{"compound": "TiTaGe2", "space_group": "P4/mmm", "method": "PBEsol", "lowest zone-center optical phonon frequency (negative if imaginary) [cm^-1]": 49.15, "basal-plane ρ_e-ph at 300 K [micro-ohm cm]": 47.22, "e-ph resistivity at 300 K (I ∥ c) [micro-ohm cm]": 41.01, "λ_ep": 0.691, "electron mean free path (EMFP) at 300 K [nm]": 2.865}
{"compound": "alpha-nickel monosulfide", "method": "PBEsol", "lowest zone-center optical phonon frequency (negative if imaginary) [cm^-1]": 93.78, "basal-plane ρ_e-ph at 300 K [micro-ohm cm]": 52.29, "e-ph resistivity at 300 K (I ∥ c) [micro-ohm cm]": 28.34, "λ_ep": 0.769, "electron mean free path (EMFP) at 300 K [nm]": 3.081}